Calculated properties

- HfMgSc2 [Pmm2]: r2SCAN+rVV10 cell volume V (4 atoms) 93.08 Å³
- Mg4CdSnS6 [P2/m]: DFT-r2SCAN conventional cell volume (12 atoms) 231.3 Å³
- SiC (silicon carbide) [R-3m]: DFT-PBE conventional cell volume (hexagonal axes, 12 atoms) 133.5 Å³
- LaLuTa2O8 [C2]: MACE-MPA-0 (machine-learned potential) conventional cell volume (24 atoms) 311.9 Å³, volume per atom 12.99 Å³
- Co7Ti2 [C2/m]: MACE-MPA-0 (machine-learned potential) unit cell volume (Z = 2) 216.4 Å³
- BaFePtP2 [F222]: DFT-PBEsol cell volume V 379.5 Å³, number of atoms in the cell 20, volume per atom 18.98 Å³
- F11K2Ti3 [Pmm2]: r2SCAN+U cell volume V 264.8 Å³, number of atoms in the cell 16
- L12 Au3Ni: DFT-PBEsol conventional cell volume 61.61 Å³, number of atoms in the cell 4
- simple cubic tin: rSCAN cell volume 28.71 Å³, number of atoms in the cell 1
- CuInNi2Sb [P3m1]: r2SCAN+rVV10 cell volume (Z = 1) 78.25 Å³
- Na3H2F [Immm]: DFT (LDA) unit cell volume 147.6 Å³, number of formula units Z 2, volume per atom 12.30 Å³
- O8Si2TiZr [Immm]: DFT-PBEsol conventional cell volume 233.2 Å³, number of atoms in the cell 24
- Bi2MgO6Sn [R3]: DFT-HSE06 cell volume (hexagonal axes, 30 atoms) 404.1 Å³, volume per atom 13.47 Å³
- GeO4Sn [Cmmm]: DFT-PBEsol cell volume V 129.5 Å³, number of formula units Z 2, volume per atom 10.80 Å³
- AsHLaTi [P4/nmm]: DFT-r2SCAN cell volume V (8 atoms) 144.6 Å³, volume per atom 18.08 Å³
- Ag6Au2P [Immm]: DFT-r2SCAN unit cell volume 309.4 Å³, number of atoms in the cell 18